Computed values

Na3Tm2InSe6 (C2/m), Na vacancy, site 4g at 0 0.33 0 by HSE (remark: further charges may be stable; 4f levels left out) -> (-/+) transition level above the valence band 0.17 eV, (-/+) transition level below the conduction band 2.03 eV
La2 N2 Se1 (C2/c, no. 15) by r²SCAN -> energy above hull (E$_{hull}$) 0.0 meV/atom, atomization energy per atom 5.72 eV/atom, volumetric mass density 6.35 g/cm^3
Mo4 O16 Rb4 Th1 (C2/c, no. 15), Rb$_{\mathrm{Th}}$ by r2SCAN with HSE06 band edges -> zero-phonon line energy E$_{ZPL}$ for capture of an electron by the defect with charge -2 2.87 eV, lattice relaxation energy for electron capture by the -2 charge state 1.32 eV, mean phonon energy of the q → q − 1 electron-capture transition with q = -2 65 meV, configuration-coordinate crossing-point barrier for electron capture by the -2 charge state 0.45 eV, peak emission energy E$_{em}$ for electron capture at charge -2 (if radiative) 1.55 eV, luminescence band width at 300 K for capture of an electron by the defect with charge -2 0.75 eV
B3 H12 Np1 (Fm$\bar{3}$c, no. 226) by HSE -> calculated E$_{gap}$ 3.5 eV
scheelite-type ZrSiO$_{4}$, +0.8% (001) biaxial strain by rigid-ion Morse (force field) -> lowest zone-center optical phonon frequency (negative if imaginary) 231.5 cm^-1
Cs2 Cu10 Na10 Pt13 (C2/m, no. 12) by r²SCAN -> compression modulus 33 GPa
Bi2 In1 Rh3(0001) surface (P$\bar{6}$c2, no. 188) by r2SCAN+rVV10 -> γ$_{surf}$ 1.2 J m⁻²
Cs4CdNi3F12 (R-3m) by r2SCAN+U shifted to the HSE06 gap -> refractive index in the long-wavelength limit 1.57, ion-clamped dielectric constant 2.46, refractive index at 589 nm 1.58, long-wavelength birefringence 0.007, birefringence at 589 nm 0.007, reciprocal dispersive power 71
Ag1 Ce1 Ge1 (P6$_{3}$mc, no. 186), T/K = 300 by r²SCAN -> third-order force as a percentage of the second-order force for classical thermal displacements 18, percent of heat-carrying phonon scattering due to four-phonon processes 9, tunnelling contribution as a percentage of thermal conductivity 3
C$_{8}$H$_{34}$Co$_{4}$N$_{4}$O$_{18}$P$_{6}$ (P$\bar{1}$, no. 2) by r2SCAN+rVV10 -> stiffness matrix element C$_{24}$ 1.0 GPa, stiffness matrix element C$_{25}$ -0.1 GPa, stiffness matrix element C$_{26}$ 1.8 GPa, stiffness matrix element C$_{34}$ 2.1 GPa, stiffness matrix element C$_{35}$ -2.3 GPa, stiffness matrix element C$_{36}$ 1.7 GPa
C$_{9}$H$_{11}$MnN$_{9}$O$_{2}$ (C2/c, no. 15) by r2SCAN+rVV10 -> saturation magnetic polarisation J$_{s}$ 0.19 T
amorphous Hf$_{0.6}$Ta$_{0.4}$O$_{2.2}$ deposited on Ga$_{2}$AsP by r²SCAN (remark: a learned potential made the glass; this method failed its lab check) -> insulator density 7.970 g/cm^3, insulator ε$_{∞}$ 3.970